Simulation summary

With r2SCAN shifted to the HSE06 gap, we obtain for Bi2TbLi3S6 (C2/m, #12) a refractive index extrapolated to infinite wavelength of 2.79, an optical dielectric constant of 7.79, a n at 589 nm of 3.05, a zero-frequency electronic birefringence Δn(0) of 0.140, a Δn at 589 nm of 0.192 and an Abbe value of 8.6.

With r2SCAN+U shifted to the HSE06 gap, we obtain for orthorhombic NH4MnF3 perovskite a refractive index extrapolated to infinite wavelength of 1.50, an optical dielectric constant of 2.24, a n at 589 nm of 1.51, a zero-frequency electronic birefringence Δn(0) of 0.008, a Δn at 589 nm of 0.008 and an Abbe value of 78. In the lab, NH4MnF3 (cubic perovskite, Pm-3m) shows a refractive index of 1.493 (visible range).